DFT results

We ran non-SCC DFTB (tight binding) on silica (space group C2/c) and found that its unit cell volume is 333.6 Å³ and its number of formula units Z is 8.
When the rubidium thallium oxide RbTlO (space group C2/m) is calculated with HSE06, the unit cell volume is 314.3 Å³ and the number of formula units Z is 4.
When SnSi3 (space group P-4m2) is calculated with GFN1-xTB (tight binding), the unit cell volume (4 atoms) is 96.44 Å³ and the volume per atom is 24.11 Å³.
We ran r2SCAN on B2 MnPd (remark: not the ground state) and found that its unit cell volume is 30.11 Å³ and its number of formula units Z is 1.
We ran r2SCAN on Sr2Pt2Hg (space group Immm) and found that its unit cell volume (10 atoms) is 248.7 Å³.
When the strontium calcium oxide Sr5CaO6 (space group C2/m) is calculated with MACE-MPA-0 (machine-learned potential), the unit cell volume (24 atoms) is 407.7 Å³ and the volume per atom is 16.99 Å³.
When intermetallic MoW5 (space group C2/m) is calculated with PET-OMat-S (machine-learned potential), the unit cell volume is 193.3 Å³ and the number of formula units Z is 2.
We ran PET-MAD-S 1.6 (machine-learned potential) on InW3 (space group Fm-3m) and found that its unit cell volume is 270.2 Å³ and its number of atoms in the cell is 16.